Calculations on tetragonal Ca₂IrInN [P4/mmm] with rMS-RPBEl yield a conventional cell volume (Z = 1) of 103.5 Å³ and a volume per atom of 20.69 Å³.
With hybrid DFT (HSE06), we obtain for monoclinic TlAlS₂ [C2/c] (remark: doubtful: it relaxed to a cell whose proportions differ from the given one's by over 8%) a cell volume V of 448.0 Å³ and a number of formula units Z of 4.
With DFT-LDA, we obtain for rhombohedral InGaSeTe [R3m] a conventional cell volume (hexagonal axes) of 337.6 Å³, a number of formula units Z of 3 and a volume per atom of 28.14 Å³.
Calculations on rhombohedral HfZrTiS₆ [R3] with PET-MAD-S 1.6+D3(BJ) (machine-learned potential) yield a cell volume V (hexagonal axes) of 575.0 Å³ and a number of formula units Z of 3.
With r²SCAN+rVV10, we obtain for triclinic Sc₂SiTe₅ [P1̄] a conventional cell volume of 1463 Å³ and a number of formula units Z of 6.
Calculations on alpha-Pt₂Si with rMS-RPBEl yield a volume of the conventional unit cell of 91.89 Å³, a number of formula units Z of 2 and a volume per atom of 15.32 Å³.
With SevenNet-0 (machine-learned potential), we obtain for tetragonal Cs₂RhCl₅ [P4/mmm] a unit-cell volume of 277.0 Å³ and a number of atoms in the cell of 8.
With DFT (PBE), we obtain for PbSb2O6-type SrSb₂O₆ a unit-cell volume of 136.1 Å³ and a number of atoms in the cell of 9.